First-principles data

Task: estimate the EAM (force field) result for Fe₂CoPd₃ (#123).
Answer: cell volume 79.76 Å³ and number of atoms in the cell 6